Within Boltzmann equation in PET-MAD, on a structure that the potential relaxed and DFT didn't, Ag$_6$Cd$_3$S$_3$Sb$_4$Se$_9$ in R3 (temperature: 300) is found to have a MLIP-BTE average phonon linewidth normalized by frequency at 300 K of 11.48 %.
Tl2Pd3Se4 in Fmmm (temperature: 300) was studied in Boltzmann equation in PET-MAD, on a structure that the potential relaxed and DFT didn't, where its MLIP-BTE average phonon linewidth normalized by frequency at 300 K equals 9.20 %.
Ag$_2$BaSiTe$_4$ in I-42m (temperature: 300) was studied in Boltzmann equation in PET-MAD, on a structure that the potential relaxed and DFT didn't, where its MLIP-BTE average phonon linewidth normalized by frequency at 300 K equals 8.60 %.
Within Boltzmann equation in PET-MAD, on a structure that the potential relaxed and DFT didn't, copper(I) perrhenate (CuReO$_4$) in P3$_1$21 (temperature: 300) is found to have a MLIP-BTE average phonon linewidth normalized by frequency at 300 K of 39.30 %.